| Crystal | Space group | Theory | Result |
|---|---|---|---|
| La2MgO4 | #139 | r²SCAN | lanthanum 5d occupation number per atom 1.2; barycentre of the filled part of the La 5d band referenced to the valence band edge Ev -2.12 eV; lanthanum 4f occupation number per atom 0.2; barycentre of the filled part of the La 4f band referenced to the valence band edge Ev -1.34 eV; oxygen 2p occupation number per atom 5.0; barycentre of the filled part of the O 2p band referenced to the valence band edge Ev -1.59 eV |
| BaPb2CdBr8 | #10 | r²SCAN+rVV10 | barium 5p occupation number per atom 6.0; barycentre of the filled part of the Ba 5p band referenced to the valence band edge Ev -11.68 eV; lead 6s occupation number per atom 2.0; barycentre of the filled part of the Pb 6s band referenced to the valence band edge Ev -6.45 eV; lead 6p occupation number per atom 1.3; cadmium 4d occupation number per atom 10 |